First-principles data

crystal & space group & method & remark & enthalpy of mixing ΔH$_{mix}$ from the P2/m end members ZrSnS$_{4}$ and HfSnS$_{4}$ [meV atom⁻¹] \\
\hline
HfZrSn2S8 & C2/m & r²SCAN-L & doubtful: it includes the strain energy of another functional's geometry & 0.238 \\